Simulation summary

crystal; symmetry; method; result
Ga6Se7; P21/m; LDA; volume of the unit cell (26 atoms) 539.4 Å³
Lu4As2SbBi; P2/m; PET-OMat-S (machine-learned potential); "volume of the unit cell 208.5 Å³; number of formula units Z 1"
orthorhombic Ga₃BNAs₃; Pmm2, orthorhombic; r2SCAN+SOC; volume of the unit cell (Z = 1) 137.4 Å³
LaYSe3; P3m1; PBEsol; "volume of the unit cell 136.4 Å³; number of atoms in the cell 5; volume per atom 27.29 Å³"
tetragonal BaMnO₂S; P4/mmm, tetragonal; CHGNet 0.3.0 (machine-learned potential); "volume of the unit cell 80.92 Å³; number of formula units Z 1; volume per atom 16.18 Å³"
cubic lanthanum hexaboride; Pm3̄m, cubic; SevenNet-l3i5 (machine-learned potential); volume of the unit cell (Z = 1) 71.76 Å³
tetragonal K₂BeO₂; I4/mmm, tetragonal; HSEsol; volume of the unit cell (Z = 2) 177.2 Å³
orthorhombic CrNi₂Pt₃; Cmmm, orthorhombic; r²SCAN; volume of the unit cell (24 atoms) 323.5 Å³